- TiMoC2 (P6_3/mmc), spin-orbit: if heavy: r²SCAN r2SCAN resistivity of a square wire of width 8 nm at 300 K, including any spin-orbit correction 101.9 μΩ-cm
- NiZnAl4 (R-3m), spin-orbit: if heavy: r²SCAN r2SCAN resistivity of a square wire of width 8 nm at 300 K, including any spin-orbit correction 17.7 μΩ-cm